{"compound": "As3Fe2TiZr3", "space_group": "Amm2", "method": "GGA-PBEsol", "energy of mixing from Ti4Fe2As3 and Zr4Fe2As3 in the Amm2 structure [meV/atom]": -55.44, "Poisson's ratio (Hill average)": 0.287, "longitudinal speed of sound in a polycrystal [km/s]": 5.880, "transverse speed of sound in a polycrystal [km/s]": 3.215, "elastic Debye temperature [K]": 426.1}